Calculations on monoclinic Sn5Ga2In12 in C2/m, #12 with r2SCAN yield a plasma frequency of 4.50 eV, a rms Fermi velocity of 6.76 ×10⁵ m/s, a resistivity times mean free path of 17.8 ×10⁻¹⁶ Ω m², a lowest plasma frequency of 4.14 eV, a highest plasma frequency of 5.10 eV and a resistivity times mean free path along best axis of 14.3 ×10⁻¹⁶ Ω m².
With r2SCAN, we obtain for orthorhombic Ir3TiHf2 in Immm, #71 an absorption of a small sphere in water (400 to 700 nm) of 9.4 μm²/μm³ and an absorption of a small sphere in water (700 to 1350 nm) of 4.3 μm²/μm³.
With r2SCAN, we obtain for monoclinic Mo2ErSbO9 in C2/c, #15 a distance to the next valence band of 0.00 eV.
Calculations on orthorhombic AgPdMgLiSb2 in Pmm2, #25 with r2SCAN+rVV10 yield a least plasma energy over polarisations of 5.00 eV, a ratio of the second-greatest to the greatest of the three principal plasma energies of 0.94, a share of sunlight that a flat surface absorbs of 36 %, a transmittance of daylight through a film 10 nm thick of 82 %, a plasmonic quality −ε1/ε2 at 633 nm of 2.05 and a reflectance at 633 nm of 71 %.
With r2SCAN+rVV10, we obtain for orthorhombic Ca2Sn(001) on a tetragonal Si3Ge(110) [diamond structure (100)] substrate a work of separation of 1.55 J/m², a shortest distance across of 2.60 Å and an interface dipole of -1.97 eV.
With r2SCAN, we obtain for Rh4GaSi3 in R3 a states at the Fermi level of 0.58 per eV per atom.
With LDA, we obtain for cubic CoRhMnTi in F-43m, #216 a calculated band gap of 0.00 eV.
With r2SCAN, we obtain for monoclinic Ir2Fe3 in C2/m, #12 an elastic constant (C11) of 387 GPa, an elastic constant (C12) of 184 GPa, an elastic constant (C13) of 118 GPa, an elastic constant (C22) of 316 GPa, an elastic constant (C23) of 177 GPa and an elastic constant (C33) of 347 GPa.
Calculations on orthorhombic UK2Br5 in Pnma, #62 with r2SCAN+U yield a shear modulus of 10.1 GPa, a Young's modulus of 25.6 GPa, a Poisson ratio of 0.26, a density of 4.51 g/cm³, a hydrostatic bulk modulus of 17.3 GPa and a universal anisotropy index of 0.25.
Calculations on Hf6FeRu5 in Immm with r2SCAN yield a states at the Fermi level per eV per atom of its element (Hf 5d) of 0.17, a states at the Fermi level per eV per atom of its element (Fe 3d) of 0.33 and a states at the Fermi level per eV per atom of its element (Ru 4d) of 0.12.
Calculations on monoclinic Zn3BeSe2STe in Cm, #8 with PET-MAD-S 1.6 (machine-learned potential) yield a lowest optical phonon at the zone centre (negative if imaginary) of 73.34 cm⁻¹.
Calculations on a (10-10)-oriented surface of zeta-Sn3Cu10 in P6_3/m, #176 (terminated by Cu2Sn over 2 Cu and, on the other side, terminated by Sn over Cu5Sn) with r2SCAN yield a mean surface energy of 1.04 J/m² and a mean tensile surface stress averaged over directions of 2.3 N/m.
Calculations on BaRhIn in P213 with r2SCAN yield a reflectance (450 nm) of 44 %, a reflectance (550 nm) of 51 %, a reflectance (633 nm) of 54 % and a reflectance (650 nm) of 55 %.
With r2SCAN, we obtain for cubic Be3Cu12Si4 in I-43d, #220 a bulk modulus of 161 GPa.
Calculations on PtSe2 in Fd-3m with PET-OMAD-S (machine-learned potential) yield a shear modulus (Hill average) of 18.92 GPa, a Young's modulus (Hill average) of 48.03 GPa, an elastic constant C11 of 56.68 GPa, an elastic constant C12 of 23.75 GPa, an elastic constant C44 of 20.75 GPa and a Poisson's ratio (Hill average) of 0.270.
Calculations on tetragonal FePd(100) on a trigonal Te(10-10) substrate with r2SCAN+rVV10 yield a shortest distance across of 2.61 Å and an interface dipole of -0.70 eV.